DFT results

Na3K3Ge4O (P63mc) by r²SCAN → net moment 0.00 μB/formula unit
HfHgN2 (R-3m) by r2SCAN+D4 → net magnetisation per formula unit 0.00 μ_B